| crystal | symmetry | method | calculated least direct gap [eV] | calculated band gap with spin-orbit coupling [eV] |
|---|---|---|---|---|
| BaPb2Br6 | P-31m | r2SCAN+rVV10 | 3.62 | 2.91 |